{"formula": "3R-gallium selenide", "expt.": "GaSe (phase not stated): size of the birefringence = 0.373 (single crystal, negative (ne < no)), refractive index = 2.6 (mid-infrared)", "xc": "r2SCAN with independent particles and HSE06's gap, at long wavelengths", "static birefringence Δn (IPA)": 0.025, "static refractive index in the independent-particle approximation": 2.71}
{"formula": "Ba₂Lu₂O₅", "sg": "Ima2", "xc": "r2SCAN with independent particles and HSE06's gap, at long wavelengths", "static birefringence Δn (IPA)": 0.016, "static refractive index in the independent-particle approximation": 1.90}
{"formula": "Ti₃SnO₈", "sg": "P2", "xc": "r2SCAN with independent particles and HSE06's gap, at long wavelengths", "static birefringence Δn (IPA)": 0.121, "static refractive index in the independent-particle approximation": 2.28}